Computed values

Task: estimate the DFT (r2SCAN) result for Bi2GeO5 [Cmc2_1].
Answer: specific heat at constant volume at 298 K 0.279 J g⁻¹ K⁻¹

Task: estimate the DFT (r2SCAN) result for Ag2PdP2O7 [C2/c].
Answer: specific heat at constant volume at 298 K 0.420 J g⁻¹ K⁻¹

Q: What does r2SCAN+U+rVV10 give for Co(NO3)2·2H2O [P21/c]?
A: The specific heat at constant volume at 298 K is 0.947 J g⁻¹ K⁻¹.

Task: estimate the DFT (r2SCAN) result for Rb2Hf3OF12 [R-3m].
Answer: specific heat at constant volume at 298 K 0.397 J g⁻¹ K⁻¹

Q: What does DFT (r2SCAN) give for La3CoGaS7 [P6_3]?
A: The specific heat at constant volume at 298 K is 0.359 J g⁻¹ K⁻¹.

Task: estimate the DFT (r2SCAN) result for kesterite copper zinc tin sulfide.
Answer: specific heat at constant volume at 298 K 0.414 J g⁻¹ K⁻¹

Task: estimate the r2SCAN+U result for rutile manganese difluoride.
Answer: specific heat at constant volume at 298 K 0.708 J g⁻¹ K⁻¹

Task: estimate the r2SCAN+rVV10 result for Ba2NiZrS5 [Cmc2_1].
Answer: specific heat at constant volume at 298 K 0.356 J g⁻¹ K⁻¹

Q: What does r2SCAN+U give for Ruddlesden-Popper Sr3Mn2O7?
A: The specific heat at constant volume at 298 K is 0.497 J g⁻¹ K⁻¹.

Q: What does DFT (r2SCAN) give for monazite-type bismuth(III) phosphate?
A: The specific heat at constant volume at 298 K is 0.338 J g⁻¹ K⁻¹.

Q: What does DFT (r2SCAN) give for Ca2GeO4 [Fddd]?
A: The specific heat at constant volume at 298 K is 0.622 J g⁻¹ K⁻¹.

Task: estimate the r2SCAN+rVV10 result for Sc(NH3)Cl3 [P-1].
Answer: specific heat at constant volume at 298 K 0.784 J g⁻¹ K⁻¹